Q: What does r²SCAN+SOC give for Sn$_{2}$Cd$_{3}$Se$_{2}$Te$_{3}$ [C2/m] (biaxially strained by -1.5% in the (001) plane)?
A: The density of states within about 0.2 eV of the Fermi energy is 0.099 states/eV per atom.